First-principles data

1. Dy(IO3)3·2H2O (space group P-1): r2SCAN+rVV10 second-order elastic constant C11 99.1 GPa, second-order elastic constant C12 18.1 GPa, second-order elastic constant C13 22.5 GPa, second-order elastic constant C22 44.7 GPa, second-order elastic constant C23 11.9 GPa, second-order elastic constant C33 73.4 GPa